compound	space group	theory	result
Ti3Te	P21/m, No. 11	DFT (r2SCAN)	elastic constant (C46) -4.9 GPa
Fe12N5	P-31m	DFT (r2SCAN)	magnetisation 1.13 T; spin polarisation at Fermi level -7 %
MnGe13Si17P	Pm, No. 6	DFT (r2SCAN)	volume 21.1 Å³ per atom
AgAlGeSe4	I-4	r2SCAN+rVV10	theoretical least direct gap 1.99 eV